Ti5Ge (100) (#65), t_film = 3.9 Å
functional: HISS
DOS within ~0.2 eV of EF: 0.628 states/eV per atom

CoPdSb2 (10-10) (#164), t_film = 17.1 Å
functional: HISS
DOS within ~0.2 eV of EF: 0.411 states/eV per atom

Zr2TiZn (P42/mmc)
functional: r2SCAN
DOS within ~0.2 eV of EF: 0.953 states/eV per atom

WPt5 (P-62m), at 1.5 GPa
functional: PBEsol
DOS within ~0.2 eV of EF: 1.074 states/eV per atom

Y2Sb (#129)
functional: PBEsol
DOS within ~0.2 eV of EF: 0.787 states/eV per atom
Hill-averaged shear modulus GH: 39.12 GPa
VRH-averaged elastic modulus E: 98.29 GPa
c11: 105.1 GPa
c12: 47.91 GPa
c13: 36.96 GPa

Ta2Ru (#139)
functional: HSE06
DOS within ~0.2 eV of EF: 0.599 states/eV per atom
average electron speed at the Fermi level: 4.755 10⁵ m/s

Rh5Ge (#12)
functional: PBEsol
DOS within ~0.2 eV of EF: 1.156 states/eV per atom

NiSi (#59)
functional: r2SCAN+rVV10
DOS within ~0.2 eV of EF: 0.255 states/eV per atom
average electron speed at the Fermi level: 6.150 10⁵ m/s

GaTe (R-3m), on the lattice of GaSe
functional: rev-vdW-DF2
DOS within ~0.2 eV of EF: 0.058 states/eV per atom

MgPd5Al2 (#139)
functional: PBEsol
DOS within ~0.2 eV of EF: 0.334 states/eV per atom
Hill-averaged shear modulus GH: 59.12 GPa
VRH-averaged elastic modulus E: 157.3 GPa
c11: 221.8 GPa
c12: 108.7 GPa
c13: 134.7 GPa

TaPd2 (#71), +1.2% (001) biaxial strain
functional: LDA
remark: doubtful: the average over energy may be far from the value at the Fermi level itself, and can even change the other way
DOS within ~0.2 eV of EF: 0.583 states/eV per atom

HfZr2Al (#123)
functional: optPBE-vdW
DOS within ~0.2 eV of EF: 0.768 states/eV per atom